Simulation summary

Task: estimate the HSE result for francium iron fluoride (FrFeF₆) [No. 148].
Answer: lowest optical phonon frequency at Γ (imaginary shown as negative) 15.28 cm-1

Task: estimate the r²SCAN+rVV10 result for potassium indium tin sulfide (K₃In₃SnS₈) [No. 166].
Answer: number of electrons in occupied 3p states per K atom 6.0, occupied K 3p band centre relative to the VBM -12.97 eV, number of electrons in occupied 5s states per In atom 0.9, occupied In 5s band centre relative to the VBM -5.48 eV, number of electrons in occupied 5p states per In atom 1.6 and number of electrons in occupied 5s states per Sn atom 1.2

Task: estimate the r²SCAN+rVV10 result for non-crystalline 94.2ZrO₂–5.8Ta₂O₅ (mol%) (remark: a learned potential made the glass).
Answer: mean Born effective charge (BEC) on oxygen atoms -2.57 e, mean Born effective charge (BEC) on tantalum atoms 5.78 e and mean Born effective charge (BEC) on zirconium atoms 5.22 e

Task: estimate the PBE0 result for substitutional Cu on the Zn site neighboring substitutional Sn on the Zn site in zinc oxide.
Answer: (+2/+1) CTL above the VBM 2.16 eV

Q: What does GGA-PBEsol give for Cd5 Hg1 Se4 Te2 [No. 156]?
A: The ΔHf is -0.43 eV/atom.

Task: estimate the r²SCAN result for strontium orthogermanate [No. 14].
Answer: phonon free energy at 50 K 58 meV atom⁻¹, phonon free energy at 100 K 56 meV atom⁻¹, phonon free energy at 200 K 43 meV atom⁻¹, phonon free energy at 298 K 22 meV atom⁻¹, phonon free energy at 600 K -80 meV atom⁻¹ and phonon free energy at 1000 K -271 meV atom⁻¹

Q: What does r²SCAN give for intermetallic BaLaAu₄ [No. 119]?
A: The ⟨q_Bader⟩(Ba) is 1.35 e, the ⟨q_Bader⟩(La) is 1.73 e and the ⟨q_Bader⟩(Au) is -0.77 e.

Q: What does r²SCAN with HSE06 band edges give for substitutional Pr on the Mg site in magnesium aluminate spinel (remark: further charges may be stable)?
A: The ZPL energy for hole capture by the 0 charge state is 6.72 eV, the E_rel (h⁺ capture at q = 0) is 0.99 eV, the average vibrational quantum for hole capture by a center of charge 0 is 91 meV, the lower bound on the Huang–Rhys factor S for hole capture in charge state 0 is 10.9, the ΔEb (classical, nonradiative hole capture, q = 0) is 8.30 eV and the vertical emission energy for radiative hole capture by the 0 state is 5.73 eV.

Q: What does r²SCAN+U give for barium iron oxide (Ba₃FeO₅) [No. 62]?
A: The second-order elastic constant C44 is 23.7 GPa, the second-order elastic constant C55 is 26.8 GPa and the second-order elastic constant C66 is 32.6 GPa.

Task: estimate the r²SCAN+rVV10 result for C₄H₁₁Br₂N [No. 62].
Answer: energy above the convex hull 135 meV atom⁻¹, cohesive energy (E_coh) 3.77 eV/atom and crystal density 2.05 g/cm^3

Q: What does r²SCAN give for the (001) Cu3 Ge1 Se4 surface [No. 121]?
A: The surface formation energy is 0.51 J/m2.

Task: estimate the r²SCAN result for Zr2IrGa2 [P4/mnc].
Answer: volume-normalized absorption cross section of a small nanosphere in water (400–700 nm) 11 μm²/μm³ and volume-normalized absorption cross section of a small nanosphere in water (700–1350 nm) 3.4 μm²/μm³